First-principles data

Q: What does r²SCAN+rVV10 give for BiNi2Te3 [R-3m, no. 166]?
A: The density of states at the Fermi level is 0.46 per eV per atom.

Q: What does r²SCAN give for WRuZn [P4/nmm, no. 129]?
A: The density of states at the Fermi level is 0.27 per eV per atom.

Task: estimate the r²SCAN result for YPt6B2 [P6/mmm, no. 191].
Answer: density of states at the Fermi level 0.31 per eV per atom

Q: What does r²SCAN give for MoPt3 [Pmmn, no. 59]?
A: The density of states at the Fermi level is 0.71 per eV per atom.

Q: What does r²SCAN give for La2MgAl7 [P-4m2]?
A: The density of states at the Fermi level is 0.58 per eV per atom.

Task: estimate the r²SCAN result for Ta2ReBe2 [P4/mbm, no. 127].
Answer: density of states at the Fermi level 0.29 per eV per atom

Q: What does r²SCAN give for PdCuAg [Cmcm, no. 63]?
A: The density of states at the Fermi level is 0.28 per eV per atom.

Q: What does r²SCAN+rVV10 give for In4SbTe3 [I4/mmm, no. 139]?
A: The density of states at the Fermi level is 0.33 per eV per atom.

Task: estimate the r²SCAN result for AuGaGe [P63mc, no. 186].
Answer: density of states at the Fermi level 0.25 per eV per atom

Q: What does r²SCAN+rVV10 give for CoIn6Bi2 [P-62m, no. 189]?
A: The density of states at the Fermi level is 0.51 per eV per atom.

Q: What does r²SCAN give for Ti2Pt3Zn [C2/m, no. 12]?
A: The density of states at the Fermi level is 0.39 per eV per atom.

Q: What does r²SCAN give for Y8SiP3Se4 [R-3m, no. 166]?
A: The density of states at the Fermi level is 0.31 per eV per atom.

Q: What does r²SCAN give for CrFeB2 [Pmc21, no. 26]?
A: The density of states at the Fermi level is 0.42 per eV per atom.

Task: estimate the r²SCAN result for Ni2Pt6Ge [C2/m].
Answer: density of states at the Fermi level 0.73 per eV per atom

Q: What does r²SCAN give for CaYIr4Ge4 [P4/mmm, no. 123]?
A: The density of states at the Fermi level is 0.31 per eV per atom.

Task: estimate the r²SCAN result for Sc3TiCo4 [P4/mmm].
Answer: density of states at the Fermi level 0.36 per eV per atom

Q: What does r²SCAN give for Au4In2Si [P21/m]?
A: The density of states at the Fermi level is 0.31 per eV per atom.

Q: What does r²SCAN give for CoPt5Sb [P4/mmm, no. 123]?
A: The density of states at the Fermi level is 0.46 per eV per atom.

Task: estimate the r²SCAN result for La2NiPd [Amm2, no. 38].
Answer: density of states at the Fermi level 0.74 per eV per atom

Q: What does r²SCAN give for Mg8ZnAl2 [Immm, no. 71]?
A: The density of states at the Fermi level is 0.34 per eV per atom.

Task: estimate the r²SCAN result for Y6Ir2Sn [Immm, no. 71].
Answer: density of states at the Fermi level 0.55 per eV per atom

Q: What does r²SCAN give for L12 MnPt3?
A: The density of states at the Fermi level is 0.72 per eV per atom.

Task: estimate the r²SCAN result for GdPu2H8 [Immm, no. 71].
Answer: density of states at the Fermi level 0.30 per eV per atom

Q: What does r²SCAN give for Sc6Ru5Au [Immm, no. 71]?
A: The density of states at the Fermi level is 0.55 per eV per atom.